{"compound": "ZnLuMg", "space_group": "P-62m", "method": "HSE", "unit cell volume (9 atoms) [Å³]": 198.1}
{"compound": "Ti3MoGa2", "space_group": "P2/m", "method": "r²SCAN", "unit cell volume (6 atoms) [Å³]": 93.55, "volume per atom [Å³]": 15.59}